- AlB2-type chromium diboride: PBEsol magnetic moment 0.00 μB/formula unit
- VMgO₃ (Cmcm): PBE magnetic moment 0.00 μB per formula unit
- CrCoKF₆ (I4̄m2): r2SCAN total magnetic moment per formula unit 6.00 μB
- Zr₃V₂S₃Se₇ (P3m1): r²SCAN+D3(BJ) (remark: another spin order may be lower) total spin moment 2.20 μB per formula unit
- VTi₂TeSe₄ (C2/m): r²SCAN+rVV10 net magnetic moment 0.49 μB per formula unit
- CuSr₂O₄ (I4/mmm): r2SCAN magnetic moment 0.00 μB per formula unit
- VInO₃ (Ibca): r²SCAN+U net moment 0.00 μB/formula unit
- MnCo2Sn (I4/mmm): BLYP (remark: not the ground state) net magnetisation 0.00 μB per formula unit
- Al₃PdY₂LaSi₂ (Amm2): r2SCAN total magnetic moment 0.00 μB/formula unit
- monoclinic BiLaOS₂: r²SCAN+D4 magnetic moment 0.00 μB/formula unit
- Pt₂Pd₅Fe₄ (C2/m): r2SCAN net magnetic moment 15.33 μB/formula unit
- CsPd3PtTe2 (Amm2): r2SCAN magnetic moment per formula unit 0.00 μB